Computed values

[HSE06's gap, shifted by Allen-Heine-Cardona theory (r2SCAN) and a learned potential's expansion (of a structure that only it relaxed)] SeTe3Zn4 [I-42m, tetragonal]: band gap at 300 K, with r2SCAN's phonons = 2.01 eV